amorphous LaScO3 on Si (001)
functional: r²SCAN with hybrid band edges
remark: a learned potential made the glass; this method failed its lab check
valence band discontinuity (barrier for holes): 2.34 eV
Ec(LaScO3) − Ev(Si): 3.00 eV
experiment: the interface of Si with LaScO3: valence band offset 2.5 eV (Si's edge is the higher, film, internal photoemission)